Simulation summary

TiNbMo₄ (Cmmm) / DFT-r2SCAN / shortest Mo–Mo distance: 2.68 Å / minimum titanium–molybdenum bond distance d_min: 2.77 Å / minimum niobium–molybdenum bond distance d_min: 2.78 Å
Sr₂AgZn₄Al₃ (P4̄m2) / DFT-r2SCAN / real permittivity ε′ at 633 nm: -9.0 / absorptive part ε_2 of the complex permittivity for 633 nm light: 17
stannite Cu2CdSnS4 (I-42m), temperature: 300 / r²SCAN+rVV10 / r2SCAN-BTE phonon thermal conductivity at 300 K, maximised over all directions: 7.14 W/mK / isotope-pure κ_ph at T = 300 K, averaged over directions (BTE, r2SCAN): 6.71 W/mK / r2SCAN+rVV10 four-phonon scattering fraction for heat-carrying modes at 300 K: 26 % / phonon MFP at 50% of cumulative κ_L at 300 K from the Boltzmann transport equation with r2SCAN: 124.1 nm / lattice thermal conductivity κ_a at 300 K from r2SCAN BTE calculations: 7.14 W/mK / r2SCAN lattice thermal conductivity κ_L in the b direction at 300 K from the phonon Boltzmann equation: 7.14 W/mK
BaCaMgAsP (Cmc2₁), holes in the valence band / HSE06 + SOC / maximum power factor per unit relaxation time (PF/τ) at 300 K: 4.6 ×10¹⁰ W/(m K² s) / maximum power factor per unit relaxation time (PF/τ) at 600 K: 13 ×10¹⁰ W/(m K² s) / maximum power factor per unit relaxation time (PF/τ) at 900 K: 21 ×10¹⁰ W/(m K² s)